Simulation summary

Within r2SCAN + SOC, rhombohedral Y4Ra3O9 (No. 155) is found to have a spin-orbit-induced spin splitting in the valence band of 0.00 meV and a spin-orbit-induced spin splitting in the conduction band of 0.00 meV. Within r2SCAN + SOC, tetragonal Li6Po2Se (No. 139) is found to have a spin-orbit-induced spin splitting in the valence band of 0.00 meV, a k-linear spin-splitting coefficient of the valence band of 0.00 eV Å, a spin-orbit-induced spin splitting in the conduction band of 0.00 meV and a coefficient α of the linear-in-k spin splitting in the conduction band of 0.00 eV Å. Within r2SCAN + SOC, tetragonal TaRbFr2Po4 (No. 121) is found to have a spin-orbit-induced spin splitting in the valence band of 1 meV, a k-linear spin-splitting coefficient of the valence band of 0.10 eV Å, a spin-orbit-induced spin splitting in the conduction band of 4 meV and a coefficient α of the linear-in-k spin splitting in the conduction band of 0.15 eV Å. CsHSeO4 (P21/c) was studied in r2SCAN + SOC, where its spin-orbit-induced spin splitting in the valence band equals 0.00 meV, its k-linear spin-splitting coefficient of the valence band equals 0.00 eV Å, its spin-orbit-induced spin splitting in the conduction band equals 0.00 meV and its coefficient α of the linear-in-k spin splitting in the conduction band equals 0.00 eV Å. orthorhombic Zn2BaO3 (No. 71) was studied in r2SCAN + SOC, where its spin-orbit-induced spin splitting in the valence band equals 0.00 meV, its k-linear spin-splitting coefficient of the valence band equals 0.00 eV Å, its spin-orbit-induced spin splitting in the conduction band equals 0.00 meV and its coefficient α of the linear-in-k spin splitting in the conduction band equals 0.00 eV Å. Within r2SCAN + SOC, tetragonal Be3Os (No. 139) is found to have a spin-orbit-induced spin splitting in the valence band of 0.00 meV, a k-linear spin-splitting coefficient of the valence band of 0.00 eV Å, a spin-orbit-induced spin splitting in the conduction band of 0.00 meV and a coefficient α of the linear-in-k spin splitting in the conduction band of 0.00 eV Å. Within r2SCAN + SOC, trigonal AgYP2Se6 (No. 163) is found to have a spin-orbit-induced spin splitting in the valence band of 0.00 meV, a k-linear spin-splitting coefficient of the valence band of 0.00 eV Å, a spin-orbit-induced spin splitting in the conduction band of 0.00 meV and a coefficient α of the linear-in-k spin splitting in the conduction band of 0.00 eV Å. Within r2SCAN + SOC, rhombohedral Lu2CaK7B15O30 (No. 155) is found to have a spin-orbit-induced spin splitting in the valence band of 15 meV, a k-linear spin-splitting coefficient of the valence band of 0.14 eV Å and a spin-orbit-induced spin splitting in the conduction band of 0.00 meV. Within r2SCAN + SOC, K2Ga3 (I4/mmm) is found to have a spin-orbit-induced spin splitting in the valence band of 0.00 meV, a k-linear spin-splitting coefficient of the valence band of 0.00 eV Å, a spin-orbit-induced spin splitting in the conduction band of 0.00 meV and a coefficient α of the linear-in-k spin splitting in the conduction band of 0.00 eV Å. Within r2SCAN + SOC, C12H9AuCl3N3 (P-1) is found to have a spin-orbit-induced spin splitting in the valence band of 0.00 meV, a k-linear spin-splitting coefficient of the valence band of 0.00 eV Å, a spin-orbit-induced spin splitting in the conduction band of 0.00 meV and a coefficient α of the linear-in-k spin splitting in the conduction band of 0.00 eV Å. K2LiIrCl6 (P-3m1) was studied in r2SCAN + SOC, where its spin-orbit-induced spin splitting in the valence band equals 0.00 meV, its k-linear spin-splitting coefficient of the valence band equals 0.00 eV Å, its spin-orbit-induced spin splitting in the conduction band equals 0.00 meV and its coefficient α of the linear-in-k spin splitting in the conduction band equals 0.00 eV Å. Within r2SCAN + SOC, rhombohedral MgBiO3 (No. 146) is found to have a spin-orbit-induced spin splitting in the valence band of 3 meV, a spin-orbit-induced spin splitting in the conduction band of 0.00 meV and a coefficient α of the linear-in-k spin splitting in the conduction band of 0.06 eV Å. RbScF4 (Cmcm) was studied in r2SCAN + SOC, where its spin-orbit-induced spin splitting in the valence band equals 0.00 meV, its k-linear spin-splitting coefficient of the valence band equals 0.00 eV Å, its spin-orbit-induced spin splitting in the conduction band equals 0.00 meV and its coefficient α of the linear-in-k spin splitting in the conduction band equals 0.00 eV Å. Within r2SCAN + SOC, monoclinic C13H14MnNO3 (No. 5) is found to have a spin-orbit-induced spin splitting in the valence band of 0.00 meV and a spin-orbit-induced spin splitting in the conduction band of 0.00 meV. tetragonal SrNa2P4O12 (No. 125) was studied in r2SCAN + SOC, where its spin-orbit-induced spin splitting in the valence band equals 0.00 meV, its k-linear spin-splitting coefficient of the valence band equals 0.00 eV Å, its spin-orbit-induced spin splitting in the conduction band equals 0.00 meV and its coefficient α of the linear-in-k spin splitting in the conduction band equals 0.00 eV Å. monoclinic Ca3TeO6 (No. 14) was studied in r2SCAN + SOC, where its spin-orbit-induced spin splitting in the valence band equals 0.00 meV, its k-linear spin-splitting coefficient of the valence band equals 0.00 eV Å, its spin-orbit-induced spin splitting in the conduction band equals 0.00 meV and its coefficient α of the linear-in-k spin splitting in the conduction band equals 0.00 eV Å. monoclinic C2H2F5N3S (No. 14) was studied in r2SCAN + SOC, where its spin-orbit-induced spin splitting in the valence band equals 0.00 meV, its k-linear spin-splitting coefficient of the valence band equals 0.00 eV Å, its spin-orbit-induced spin splitting in the conduction band equals 0.00 meV and its coefficient α of the linear-in-k spin splitting in the conduction band equals 0.00 eV Å. Within r2SCAN + SOC, trigonal RhSi2O13P3 (No. 150) is found to have a spin-orbit-induced spin splitting in the valence band of 0.00 meV and a spin-orbit-induced spin splitting in the conduction band of 1 meV. trigonal Al2K2As2O7 (No. 164) was studied in r2SCAN + SOC, where its spin-orbit-induced spin splitting in the valence band equals 0.00 meV, its k-linear spin-splitting coefficient of the valence band equals 0.00 eV Å, its spin-orbit-induced spin splitting in the conduction band equals 0.00 meV and its coefficient α of the linear-in-k spin splitting in the conduction band equals 0.00 eV Å. SrBiCuS3 (Pnma) was studied in r2SCAN + SOC, where its spin-orbit-induced spin splitting in the valence band equals 0.00 meV, its k-linear spin-splitting coefficient of the valence band equals 0.00 eV Å, its spin-orbit-induced spin splitting in the conduction band equals 0.00 meV and its coefficient α of the linear-in-k spin splitting in the conduction band equals 0.00 eV Å. Ca2LaCuSe4 (Cmcm) was studied in r2SCAN + SOC, where its spin-orbit-induced spin splitting in the valence band equals 0.00 meV, its k-linear spin-splitting coefficient of the valence band equals 0.00 eV Å, its spin-orbit-induced spin splitting in the conduction band equals 0.00 meV and its coefficient α of the linear-in-k spin splitting in the conduction band equals 0.00 eV Å. monoclinic HfLiF5 (No. 15) was studied in r2SCAN + SOC, where its spin-orbit-induced spin splitting in the valence band equals 0.00 meV, its k-linear spin-splitting coefficient of the valence band equals 0.00 eV Å, its spin-orbit-induced spin splitting in the conduction band equals 0.00 meV and its coefficient α of the linear-in-k spin splitting in the conduction band equals 0.00 eV Å. Within r2SCAN + SOC, tetragonal PdBa5Se4 (No. 139) is found to have a spin-orbit-induced spin splitting in the valence band of 0.00 meV, a k-linear spin-splitting coefficient of the valence band of 0.00 eV Å, a spin-orbit-induced spin splitting in the conduction band of 0.00 meV and a coefficient α of the linear-in-k spin splitting in the conduction band of 0.00 eV Å. Within r2SCAN + SOC, rhombohedral CaBa2B6O12 (No. 167) is found to have a spin-orbit-induced spin splitting in the valence band of 0.00 meV, a k-linear spin-splitting coefficient of the valence band of 0.00 eV Å, a spin-orbit-induced spin splitting in the conduction band of 0.00 meV and a coefficient α of the linear-in-k spin splitting in the conduction band of 0.00 eV Å.